First-principles data

* VMn2Zn (P4/mmm): r2SCAN (remark: doubtful) conventional cell volume (Z = 1) 55.93 Å³, volume per atom 13.98 Å³
* La$_{3}$Cu$_{3}$Bi$_{4}$ (I$\bar{4}$3d): r2SCAN+rVV10 conventional cell volume 1007 Å³, number of atoms in the cell 40
* sigma-Ni$_{2}$P$_{2}$O$_{7}$: r2SCAN (remark: not the ground state) conventional cell volume (22 atoms) 227.3 Å³
* NaSb (P6$_{3}$/mmc): r2SCAN conventional cell volume 146.5 Å³, number of formula units Z 2
* InV$_{2}$O$_{6}$ (C2): r2SCAN+U conventional cell volume (Z = 2) 194.2 Å³
* KMgInCl$_{4}$ (P2$_{1}$/m): r2SCAN+rVV10 conventional cell volume (14 atoms) 403.9 Å³
* Ni$_{5}$SbAs (P4/mmm): r2SCAN conventional cell volume 89.74 Å³, number of atoms in the cell 7, volume per atom 12.82 Å³
* rorisite (CaClF) (P4/nmm): r2SCAN+rVV10 conventional cell volume (6 atoms) 100.9 Å³
* ScB4 (P4/mbm): r2SCAN conventional cell volume 187.6 Å³, number of formula units Z 4
* MgGa2GeN4 (I-4): AM05 conventional cell volume (16 atoms) 187.3 Å³
* SiS (Cmc21): HSE06+D3(BJ) conventional cell volume 170.5 Å³, number of atoms in the cell 8, volume per atom 21.31 Å³
* Zr$_{2}$Fe$_{3}$Si (P6$_{3}$/mmc): PBE conventional cell volume 172.8 Å³, number of formula units Z 2, volume per atom 14.40 Å³
* CuSiO$_{3}$ (Pmma): r2SCAN conventional cell volume (10 atoms) 116.6 Å³
* AgAu2Cu5 (Cmmm): r2SCAN conventional cell volume (Z = 2) 220.1 Å³
* DyMgPd$_{2}$ (Fm$\bar{3}$m): r2SCAN conventional cell volume (Z = 4) 300.6 Å³
* YSbV2O8 (I-4m2): r2SCAN conventional cell volume 321.8 Å³, number of atoms in the cell 24, volume per atom 13.41 Å³
* CoSn (C2/m): r2SCAN conventional cell volume 257.5 Å³, number of formula units Z 8
* CuAu-ordered AgInSe2 (P-4m2): PBEsol conventional cell volume 109.2 Å³, number of formula units Z 1
* La5ON4 (I4/m): PBEsol conventional cell volume 355.6 Å³, number of atoms in the cell 20
* CsNa$_{3}$La$_{2}$Ru$_{2}$O$_{12}$ (P$\bar{4}$m2): r2SCAN conventional cell volume 304.3 Å³, number of formula units Z 1, volume per atom 15.21 Å³
* CSe (P2$_{1}$3): HSE06+D3 (remark: doubtful: two programs disagree under rev-vdW-DF2) conventional cell volume (8 atoms) 293.3 Å³, volume per atom 36.66 Å³
* BiSe (P2$_{1}$/c): vdW-DF-C09 conventional cell volume 241.4 Å³, number of atoms in the cell 8
* Co2HfGe2 (I4/mmm): rVV10 conventional cell volume 149.3 Å³, number of atoms in the cell 10
* PrNi$_{7}$ (C2/m): r2SCAN conventional cell volume (Z = 4) 419.5 Å³, volume per atom 13.11 Å³